Computed values

Task: estimate the r2SCAN meta-GGA result for Ba₃Sr₂Al₅Sn (P6̄m2).
Answer: absorption of a small sphere in water (400 to 700 nm) 15 μm²/μm³ and absorption of a small sphere in water (700 to 1350 nm) 5.1 μm²/μm³

Task: estimate the r2SCAN meta-GGA result for YScPd₂Ga₂ (P3̄m1).
Answer: absorption of a small sphere in water (400 to 700 nm) 23 μm²/μm³ and absorption of a small sphere in water (700 to 1350 nm) 6.8 μm²/μm³

Task: estimate the r2SCAN meta-GGA result for Mg₃ZnGa (P1).
Answer: absorption of a small sphere in water (400 to 700 nm) 6.9 μm²/μm³ and absorption of a small sphere in water (700 to 1350 nm) 1.8 μm²/μm³

Task: estimate the r2SCAN meta-GGA result for Zr10Si3Sb3 (P-62m).
Answer: absorption of a small sphere in water (400 to 700 nm) 15 μm²/μm³ and absorption of a small sphere in water (700 to 1350 nm) 5.0 μm²/μm³

Q: What does r2SCAN meta-GGA give for Fe₆RhPd (Cmmm)?
A: The absorption of a small sphere in water (400 to 700 nm) is 15 μm²/μm³ and the absorption of a small sphere in water (700 to 1350 nm) is 4.8 μm²/μm³.

Q: What does r2SCAN meta-GGA give for Sc3VO (P4/mmm)?
A: The absorption of a small sphere in water (400 to 700 nm) is 17 μm²/μm³ and the absorption of a small sphere in water (700 to 1350 nm) is 5.8 μm²/μm³.

Q: What does r2SCAN meta-GGA give for Zr₆RuAs₂ (P6̄2m)?
A: The absorption of a small sphere in water (400 to 700 nm) is 14 μm²/μm³ and the absorption of a small sphere in water (700 to 1350 nm) is 4.2 μm²/μm³.

Task: estimate the r2SCAN meta-GGA result for Sr₂MgAu₄Sn₃ (P4̄m2).
Answer: absorption of a small sphere in water (400 to 700 nm) 20 μm²/μm³ and absorption of a small sphere in water (700 to 1350 nm) 6.9 μm²/μm³